Simulation summary

## Li2MoO3(TeO3) [P21/c]
HSE06+D3 results
unit cell dimension a: 5.305 Å
lattice constant b: 12.851 Å
c: 8.305 Å
∠(a, c): 124.79 degrees

## Ti5Ge3 [P63/mcm]
PBE+D3 results
unit cell dimension a: 7.485 Å
c: 5.128 Å
expt.: a = 7.552, c = 5.234 Å (Mn5Si3 type (D8_8), X-ray diffraction)

## YFBr<sub>2</sub>, nanosheet
HSE06 hybrid DFT results
unit cell dimension a: 4.123 Å
lattice constant b: 4.320 Å
vertical height h between the lowest and highest atoms: 3.833 Å

## PtCuAl [F-43m]
r2SCAN meta-GGA results
unit cell dimension a: 5.813 Å
crystal density: 9.657 g/cc
average nearest-neighbor distance: 2.517 Å
smallest interatomic separation: 2.517 Å